DFT results

Calculations on CS2 (Pbcn) with PBEsol+D3 yield a directional harmonic mean hole mass ⟨1/m_h*⟩⁻¹ of 1.540 m0. With GGA-PBEsol, we obtain for HgTe (mercury telluride) (F-43m) (biaxially strained by -4.5% in the (001) plane, cell otherwise fixed) a softest optical mode frequency at q = 0 (negative if unstable) of 132.2 cm-1. With r2SCAN+rVV10, we obtain for C8H5KO4 (Pca21) an elastic constant C44 of 5.7 GPa, an elastic constant C55 of 8.9 GPa and an elastic constant C66 of 10.0 GPa. Calculations on the (100) surface of ZrS2 (P21/m) (19.2 Å film) with HISS yield a theoretical direct gap E_g,dir of 2.456 eV. Calculations on the Mg-Pd-Ga compound MgPd4Ga2 (Cc) with r²SCAN yield a formation energy from the elements of -0.61 eV/atom. Calculations on Ni2HfTe3 (P21/m) with r2SCAN+rVV10 yield a number of electrons in occupied 5p states per Te atom of 4.3 and a mean energy of the filled tellurium 5p states measured from the Fermi level of -3.24 eV. With r²SCAN, we obtain for Zn2Ga2O5 (zinc gallium oxide) (R3m) (absolute temperature 300 K) a median free path of the heat carriers of 26 nm, a median group velocity v_g of the heat carriers of 2.9 km s⁻¹ and a median phonon scattering time for heat-carrying modes of 8.3 ps. With r²SCAN, we obtain for the Sc-Ru-Pt-Zn compound ScRuPtZn (Pmmm) a plasma frequency of 4.83 eV, an rms band velocity at the Fermi level of 5.91 ×10⁵ m/s, a resistivity–mean free path product (ρλ) of 13.1 ×10⁻¹⁶ Ω m², a min. plasma freq. of 3.95 eV, a largest principal value of ω_p of 5.29 eV and a ρλ along the most favorable axis of 10.5 ×10⁻¹⁶ Ω m².